Calculated properties

compound  symmetry  system  functional  computed smallest direct gap [eV]
AlIn$_{3}$Sb$_{2}$As$_{2}$  C2  at 1 GPa  DD-r²SCANH+SOC  0.822